Calculated properties

Rb2CeSnSe4 (P2/m) by r2SCAN+rVV10 shifted to the HSE06 gap → refractive index at 589 nm in a direction 8° from the a axis 2.54, index of refraction at 589 nm almost perpendicular to the ab-plane 2.63, refractive index at 589 nm for light polarized along b 3.03
KLiAgCl3 (P2_1/m, monoclinic) by HSE06 hybrid DFT → calculated Eg 4.35 eV
Nb2Ga5 (P4/mbm, tetragonal) by r2SCAN meta-GGA → electric field gradient Vzz at Nb -9.15 ×10²¹ V/m², η of the EFG at Nb 0.41, magnitude of the Nb quadrupole coupling constant 70.8 MHz, highest ν_NQR(Nb) 11.6 MHz
HgGa2Te2 (P-6m2) by r2SCAN+rVV10 (remark: with spin-orbit coupling) → decomposition energy (negative if stable) 74 meV atom⁻¹
GeTiO3 (Pm-3m) by HSE06 hybrid DFT → calculated Eg 3.17 eV
Ca2NiAuIn4 (Amm2, orthorhombic) by r2SCAN meta-GGA → mean separation ⟨d⟩ between gold and its 9 closest neighbors 2.935 angstrom
ZnSnO3 (Amm2, orthorhombic) by mBJ (remark: doubtful) → hole conductivity effective mass (directional harmonic mean) 1.980 mₑ
Y6NiAl2 (P-62m, hexagonal) by r2SCAN meta-GGA → volume-normalised absorption cross-section of a small spherical particle in water over 400–700 nm 20 μm²/μm³, volume-normalised absorption cross-section of a small spherical particle in water over 700–1350 nm 7.0 μm²/μm³
CaYAlO4 (I4mm, tetragonal) by r2SCAN meta-GGA → magnetic moment 0.00 Bohr magnetons per atom
Sr3Au2Zn3 (Cmcm) by r2SCAN meta-GGA → average volume per atom 26.7 A^3/atom
ZnInGaTeSe3 (P1, triclinic) by r2SCAN + spin-orbit coupling → thermopower of the undoped material at 900 K assuming DOS-proportional scattering -812 μV/K
TeSe2 (C2, monoclinic), conduction electrons by HSE06 + spin-orbit coupling → Seebeck coefficient α for a doping density of 1e+18/cm³ at 600 K -461 μV/K, Seebeck coefficient α for a doping density of 1e+19/cm³ at 600 K -273 μV/K, Seebeck coefficient α for a doping density of 1e+20/cm³ at 600 K -147 μV/K, Seebeck coefficient α for a doping density of 1e+21/cm³ at 600 K -97 μV/K
TaRh6In5 (Cmmm, orthorhombic) by r2SCAN meta-GGA → ΔEf -0.53 eV/atom
Co4Rh (I4/m, tetragonal), +1% (001) biaxial strain by r2SCAN meta-GGA → magnetic moment 1.72 Bohr magnetons per atom
W2IrPt (I4/mmm) by HSE06 hybrid DFT (remark: doubtful: it includes the strain energy of another functional's geometry) → energy per atom referenced to the Pmm2 structure 46.05 meV atom⁻¹
ordered Hf0.5Zr0.5O2 (Pc, monoclinic), Sr–Si defect pair (Sr(Hf)–Si(Hf)), modeled as an ordered alloy by PBE0 (remark: the host may rearrange around Si_Hf–Sr_Hf(0)) → Eb for Si(Hf) (q = 0) + Sr(Hf) (q = 0) → (Si(Hf)–Sr(Hf)) (q = 0) (positive if bound) 1.71 eV
Na2TlAsBr6 (R3, rhombohedral) by r2SCAN+rVV10 → conduction-band density-of-states effective mass 5.8 mₑ, 300 K effective density of conduction-band states NC 3.5e+20 per cm³, energy offset of the second conduction band from the first 0.00 eV, hole effective mass mp* 0.62 mₑ, mdh* 0.59 mₑ, NV (300 K) 1.1e+19 per cm³
La2RuIn3 (P6_3/mmc, hexagonal) by r2SCAN meta-GGA → interband part of Im ε(ω) at a photon energy of 0.5 eV 34, interband part of Im ε(ω) at a photon energy of 0.75 eV 45, interband part of Im ε(ω) at a photon energy of 1 eV 37, interband part of Im ε(ω) at a photon energy of 1.25 eV 27, interband part of Im ε(ω) at a photon energy of 1.5 eV 26, interband part of Im ε(ω) at a photon energy of 2 eV 27
trigonal Nd2O2Se(01-11) on top of rhombohedral Ba3Nb2O8(01-12) by r2SCAN+rVV10 → work of separation W_sep 0.782 J/m^2, shortest interatomic distance across the interface 2.39 angstrom, interfacial dipole shift 1.00 eV
CaIn2P2 (P6_3/mmc, hexagonal), H in an interstitial position (H(i)), at the allowed chemical potentials that minimize its formation energy by r2SCAN with HSE06 band edges (remark: further charges may be stable) → formation energy with the Fermi level at midgap 1.77 eV
PuMnGe (P6_3/mmc, hexagonal) by r2SCAN meta-GGA → calculated Eg^SOC 0.00 eV
interface of LaGa0.5Y0.5O3 with LaAl0.25Sc0.75O3, strained to LaGa0.5Y0.5O3 (001) by a dielectric-dependent hybrid + spin-orbit coupling → valence band lineup (first layer measured from the second layer) -0.068 eV, calculated Eg(first layer) 6.672 eV, calculated Eg(second layer) 6.212 eV
BaMg2In4Ga (R-3m, rhombohedral) by r2SCAN meta-GGA → magnitude of the Mg quadrupole coupling constant 1.64 MHz, highest ν_NQR(Mg) 0.493 MHz, electric field gradient Vzz at Ga -8.40 ×10²¹ V/m², η of the EFG at Ga 0.00, magnitude of the Ga quadrupole coupling constant 34.7 MHz, highest ν_NQR(Ga) 17.4 MHz
BaNi2In (Pmma, orthorhombic) by r2SCAN meta-GGA → ΔEf -0.15 eV/atom
ML MoSe2 contacted by Pt(100) by r2SCAN+rVV10 → unrelaxed W_sep 1.470 J/m^2, interlayer distance 2.384 angstrom, contact work function 5.787 eV, sheet-induced vacuum level shift -1.052 eV
melt-quenched amorphous O60In40, In vacancy (V(In)) by HSE06 hybrid DFT (remark: this method missed its lab check; a learned potential made the glass; only 3 of 6 sites gave a value) → standard deviation of the vertical -3 → -2 trap level above the valence band edge, taken over sites 0.03 eV
AgAu2Al2 (P-1, triclinic) by r2SCAN meta-GGA → Ag 4d contribution to N(EF) in states per eV per Ag atom 0.048, Au 5d contribution to N(EF) in states per eV per Au atom 0.059, Al 3p contribution to N(EF) in states per eV per Al atom 0.25
NbVMo3 (Cmcm, orthorhombic) by r2SCAN meta-GGA → average Bader charge of Nb 0.51 e, average Bader charge of V 0.68 e, average Bader charge of Mo -0.40 e
NbZr2SiC4 (P3m1, trigonal) by MACE-MPA-0 (machine-learned potential) → elastic stiffness coefficient c44 26.14 GPa, νH 0.399, longitudinal sound velocity vl (polycrystalline) 6.275 km/s, shear sound speed (polycrystalline) 2.578 km/s, elastic Debye temperature θD 355.8 K
BaTe4O9 (C2/c) by r2SCAN meta-GGA → MFP below which phonons contribute 50% of κ_lat at 300 K (r²SCAN, BTE) 9.7 nm, relative weight of four-phonon processes in the scattering of heat-conducting phonons at 300 K (r2SCAN Boltzmann transport) 12.6 %
La2Pd2Pb (P4/mbm) by r2SCAN meta-GGA → Fermi-level density of states g(EF) in the presence of SOC 0.54 per eV per atom
Cs2La2CeO6 (C2/m, monoclinic) by r2SCAN meta-GGA → Ce–O nearest-neighbor distance 2.25 angstrom, La–O nearest-neighbor distance 2.41 angstrom, Cs–O nearest-neighbor distance 3.14 angstrom